DFT results

r²SCAN+rVV10 gives BrIrS [#59] a hole effective mass along the b axis of 0.072 mₑ, a c-axis hole mass mh,c of 1.1 mₑ and an effective hole mass parallel to a of 1.3 mₑ.

r2SCAN meta-GGA gives La2O6PdRh [#12] a m* of holes at 25° from the normal to (001) of 1.5 mₑ, a hole effective mass along the b axis of 6.7 mₑ and a hole mass 4° off [10−1] of 9.2 mₑ.

r²SCAN+U+rVV10 gives RbCaMnBr5 [C2/c] a hole effective mass at 12° from the normal to the bc plane of 1.8 mₑ and a valence-band hole effective mass at an angle of 12° to c of 5.3 mₑ.

r²SCAN+U gives Mo2NaO13P3 [#2] an effective hole mass parallel to a of 4.0 mₑ.

r²SCAN+rVV10 gives CsLiPu2Se4 [#63] an effective hole mass parallel to a of 2.5 mₑ and a c-axis hole mass mh,c of 7.3 mₑ.

r2SCAN meta-GGA gives Ba3CaPdO6 [R-3c] a mh* (ab plane) of 3.0 mₑ and a c-axis hole mass mh,c of 1.8 mₑ.

r²SCAN+U predicts that F3Mo5O12 [#1] has a hole mass 8° off [1−1−1] of 0.43 mₑ and a hole mass 9° off [1−11] of 1.7 mₑ.

r²SCAN+rVV10 predicts that tritellurium dichloride [#14] has a hole mass 15° off [101] of 0.87 mₑ, a hole effective mass along the b axis of 1.6 mₑ and a hole mass 13° off [10−1] of 1.9 mₑ.

r²SCAN+U gives C2Cs2FeO6 [#12] a hole effective mass along the b axis of 2.6 mₑ.

r²SCAN+rVV10 predicts that C5H6LiN3O3 [#14] has a hole effective mass along the b axis of 8.6 mₑ.

r²SCAN+U+rVV10 predicts that Br8CrNa3Tl3 [#12] has a mh at 6° to [100] of 3.5 mₑ, a hole effective mass along the b axis of 9.8 mₑ and a m* of holes at 6° from the normal to (001) of 12 mₑ.

r²SCAN+rVV10 predicts that Ba2MnSe2Te [#62] has a c-axis hole mass mh,c of 0.60 mₑ, an effective hole mass parallel to a of 1.4 mₑ and a hole effective mass along the b axis of 2.3 mₑ.

r2SCAN meta-GGA gives CErN2NdO2 [#156] a mh* (ab plane) of 3.7 mₑ and a c-axis hole mass mh,c of 2.2 mₑ.

r2SCAN meta-GGA gives K3CdPu2O9 [P-3m1] a mh* (ab plane) of 6.0 mₑ and a c-axis hole mass mh,c of 12 mₑ.

r²SCAN+U+rVV10 gives CrI6U [#12] a valence-band hole effective mass at an angle of 10° to c of 0.70 mₑ, a hole effective mass along the b axis of 1.8 mₑ and a hole effective mass at 10° from the normal to the bc plane of 16 mₑ.

r2SCAN meta-GGA predicts that La2GaN3 [C2/c] has a m* of holes at 31° from the normal to (001) of 0.58 mₑ, a hole effective mass along the b axis of 1.9 mₑ and a mh at 31° to [100] of 3.1 mₑ.

r2SCAN meta-GGA gives O4PbZr [#109] a mh* (ab plane) of 2.0 mₑ and a c-axis hole mass mh,c of 2.0 mₑ.

r2SCAN meta-GGA gives Ag2F6GaTl [#148] a mh* (ab plane) of 33 mₑ and a c-axis hole mass mh,c of 36 mₑ.

r2SCAN meta-GGA gives Nd3SbO7 [Cmcm] an effective hole mass parallel to a of 0.82 mₑ, a hole effective mass along the b axis of 3.4 mₑ and a c-axis hole mass mh,c of 4.3 mₑ.

r²SCAN+rVV10 predicts that C13H8Co2MoO7 [P-1] has a hole mass 12° off [111] of 47 mₑ.

r2SCAN meta-GGA gives SiO2 [Imma] an effective hole mass parallel to a of 0.97 mₑ and a c-axis hole mass mh,c of 2.0 mₑ.

r²SCAN+U predicts that Cs2MnW3O12 [R-3m] has a mh* (ab plane) of 2.8 mₑ and a c-axis hole mass mh,c of 4.8 mₑ.

r2SCAN meta-GGA predicts that SrCa2F7 [C2/m] has a hole mass 27° off [10−1] of 3.6 mₑ, an effective hole mass mh parallel to [101] of 26 mₑ and a hole effective mass along the b axis of 43 mₑ.

r²SCAN+U gives Cl2F4K2W [#12] a hole effective mass along the b axis of 12 mₑ and a c-axis hole mass mh,c of 25 mₑ.